Simulation summary

formula; space group; system; method; remark; result
BaZnBi₂; P4/nmm, tetragonal; -; r2SCAN+rVV10; -; "Ba 5d projected DOS at the Fermi level (states/eV per Ba atom) 0.19; Zn 3d projected DOS at the Fermi level (states/eV per Zn atom) 0.001; Bi 6s projected DOS at the Fermi level (states/eV per Bi atom) 0.007; Bi 6p projected DOS at the Fermi level (states/eV per Bi atom) 0.17"
Mn₃Fe₂SiC; Cmcm, orthorhombic; -; r²SCAN; -; density of states at the Fermi level 0.37 per eV per atom
Sc₅Ag₄Al; P4/mmm, tetragonal; -; r²SCAN; -; formation energy from the elements -0.31 eV atom⁻¹
V₁₂FeSi₃; Pmmm, orthorhombic; -; r²SCAN; -; average volume per atom 12.7 Å3/atom
GaSiS₃; P-31m, trigonal; at 300 K; r2SCAN+rVV10; -; "lattice thermal conductivity 3.5 W/m-K; κL (isotopically pure) 3.5 W/m-K; κL at 100 nm grain size 2.4 W/m-K; phononic thermal diffusivity 2.0 mm²/s; volumetric heat capacity at constant volume 1.78 MJ/(m³ K); mode-heat-capacity-weighted average anharmonic linewidth as a percentage of frequency 3.5"
silver trifluoride (AgF₃); P6₁22, hexagonal; (11-22)-oriented surface; r²SCAN; -; surface energy per unit area 0.31 J/m²
Zn3GaAlSe6; R3; at 600 K; r²SCAN; -; "median free path of the heat carriers 66 nm; median speed of heat-carrying phonons 2.1 km s⁻¹; τ_median of heat-conducting phonons 28 ps"
La₆FeSn₂S₁₄; P3, trigonal; -; r²SCAN; -; magnetic moment at the Fe site 3.47 Bohr magnetons
BeSnP2; I-42d; holes; HSE06 + SOC; -; "maximum PF/τ at room temperature 11 ×10¹⁰ W/(m K² s); maximum PF/τ at 600 K 37 ×10¹⁰ W/(m K² s); maximum PF/τ at 900 K 69 ×10¹⁰ W/(m K² s)"
Ruddlesden–Popper Sr₃Ti₂O₇; -; interstitial hydrogen atom (Hᵢ), in the growth that favours it most; r2SCAN with HSE06 band edges; -; defect formation energy E^f for a mid-gap Fermi level 0.18 eV
Pm-3n Mo3Ge(111) on Pnma SrZnO2(001); -; -; r2SCAN+rVV10 with HSE06 band edges; this method failed a lab check: a barrier's change between two metals on one substrate; "barrier height ΦBn 1.15 eV; barrier height ΦBp 2.71 eV"
non-crystalline Si₀.₆₄La₀.₂₉Ti₀.₀₇O₁.₈₅₅; -; -; a learned potential; -; "mass per unit volume 3.568 g/cm3; number density 67.195 atoms/nm³; cation coordination number (average) 4.919"